Calculated properties

formula  symmetry  system  method  result
Ba₅Hf₄Se₁₃  I4/mmm, tetragonal  in the unit cell of Ba₅Hf₄S₁₃  r2SCAN meta-GGA  average nearest-neighbor distance 2.682 Å; average Se-site bond length (first coordination sphere) 2.514 Å
RhCo₄Pt₃  C2/m, monoclinic  (010)-oriented surface, thickness t = 6.6 Å  r2SCAN meta-GGA  average nearest-neighbor distance 2.471 Å; z_max − z_min of the slab's atomic positions 5.352 Å; shortest interatomic contact 2.362 Å
MgHfCuZn  F4̄3m, cubic  (110)-oriented surface, thickness t = 6.7 Å  r2SCAN meta-GGA  average nearest-neighbor distance 2.691 Å; z_max − z_min of the slab's atomic positions 4.810 Å; shortest interatomic contact 2.586 Å
V₂IrC  P6₃/mmc, hexagonal  (112̄0)-oriented surface, thickness t = 4.2 Å  r2SCAN meta-GGA  average nearest-neighbor distance 2.087 Å; z_max − z_min of the slab's atomic positions 2.924 Å; shortest interatomic contact 1.925 Å
LaY2ScP4  Imma  -2.25% biaxial strain in the (001) plane, other dimensions held  r2SCAN meta-GGA  average nearest-neighbor distance 2.772 Å; distance from scandium to the closest atom in its first coordination shell 2.790 Å; longest Sc–neighbour distance in the first coordination sphere 2.826 Å
AgSeO₃  P2₁/m, monoclinic  in the unit cell of AgTeO₃  DFT (PBEsol)  average nearest-neighbor distance 1.897 Å; average Se-site bond length (first coordination sphere) 1.863 Å
LaScNb₂Si₂  Ima2, orthorhombic  in the unit cell of LuScNb₂Si₂  r2SCAN meta-GGA  average nearest-neighbor distance 2.704 Å; mean distance between the lanthanum site and the 15 closest atoms 3.318 Å
InAl₃P₂As₂  Cm, monoclinic  (010)-oriented surface, thickness t = 4.0 Å  HSE06 hybrid DFT  average nearest-neighbor distance 2.350 Å; z_max − z_min of the slab's atomic positions 2.697 Å; shortest interatomic contact 2.285 Å
Ti₃MoCu₂  P3̄m1, trigonal  in the unit cell of Ti₃MoAl₂  r2SCAN meta-GGA  average nearest-neighbor distance 2.714 Å; mean distance between the copper site and the 14 closest atoms 2.938 Å
Cs2PuO2Cl4  C2/m  (001) surface, 11.8 Å film  DFT (PBEsol)  average nearest-neighbor distance 2.502 Å; z_max − z_min of the slab's atomic positions 8.942 Å; shortest interatomic contact 1.754 Å
Y₃Se₂  R3̄c, rhombohedral  (101̄1)-oriented surface, thickness t = 14.2 Å  DFT (PBEsol)  average nearest-neighbor distance 2.751 Å; z_max − z_min of the slab's atomic positions 12.95 Å; shortest interatomic contact 2.703 Å
Ag4Zn2Si2Se3S5  P1  +4.5% uniaxial strain along [100], other dimensions held  r2SCAN meta-GGA  average nearest-neighbor distance 2.318 Å; distance from silver to the closest atom in its first coordination shell 2.567 Å; longest Ag–neighbour distance in the first coordination sphere 2.802 Å
VPd3  Pm-3m  +4.5% uniaxial strain along [001], other dimensions held  r2SCAN meta-GGA  average nearest-neighbor distance 2.741 Å; distance from palladium to the closest atom in its first coordination shell 2.741 Å; longest Pd–neighbour distance in the first coordination sphere 2.804 Å
WSTe  P2/m, monoclinic  in the unit cell of TiSTe  r2SCAN+rVV10  average nearest-neighbor distance 2.552 Å; average W-site bond length (first coordination sphere) 2.451 Å
CaIr₂SiPb  I4mm, tetragonal  in the unit cell of CaIr₂SiGe  r2SCAN meta-GGA  average nearest-neighbor distance 2.479 Å; mean distance between the lead site and the 5 closest atoms 2.601 Å
RaSr₂PdO₅  Immm, orthorhombic  +1.6% [010] uniaxial strain, lateral dimensions fixed  r2SCAN meta-GGA  average nearest-neighbor distance 2.244 Å; distance from radium to the closest atom in its first coordination shell 2.998 Å; longest Ra–neighbour distance in the first coordination sphere 3.065 Å
HfNb₃CN₂  Imm2, orthorhombic  (010)-oriented surface, thickness t = 11.1 Å  r2SCAN meta-GGA  average nearest-neighbor distance 2.141 Å; z_max − z_min of the slab's atomic positions 9.200 Å; shortest interatomic contact 2.068 Å
ZrW₂Mo₂C₅  P3m1, trigonal  in the unit cell of TaW₂Mo₂C₅  r2SCAN meta-GGA  average nearest-neighbor distance 2.180 Å; mean distance between the zirconium site and the 6 closest atoms 2.328 Å
La₂NiZnO₆  R3̄, rhombohedral  (112̄0)-oriented surface, thickness t = 8.2 Å  r2SCAN meta-GGA  average nearest-neighbor distance 1.972 Å; z_max − z_min of the slab's atomic positions 7.532 Å; shortest interatomic contact 1.790 Å
Sr₂Ga₂Ge  C2/m, monoclinic  (001)-oriented surface, thickness t = 10.5 Å  r2SCAN meta-GGA  average nearest-neighbor distance 2.837 Å; z_max − z_min of the slab's atomic positions 8.638 Å; shortest interatomic contact 2.483 Å
Bi₄O₇  P1̄, triclinic  +3% biaxial (100) strain at constant perpendicular cell length  r2SCAN meta-GGA  average nearest-neighbor distance 2.129 Å; distance from bismuth to the closest atom in its first coordination shell 2.067 Å; longest Bi–neighbour distance in the first coordination sphere 2.948 Å
MgCrF5  C2/c  spins up-down-up-down  DFT (PBEsol)  average nearest-neighbor distance 1.895 Å
TiCo₂Al  P4/mmm, tetragonal  in the unit cell of TiRu₂Al  r2SCAN meta-GGA  average nearest-neighbor distance 2.616 Å; mean distance between the cobalt site and the 8 closest atoms 2.622 Å
NiAgPd₂In₂  P3m1, trigonal  +2% biaxial (112̄0) strain at constant perpendicular cell length  r2SCAN meta-GGA  average nearest-neighbor distance 2.714 Å; distance from silver to the closest atom in its first coordination shell 2.782 Å; longest Ag–neighbour distance in the first coordination sphere 3.217 Å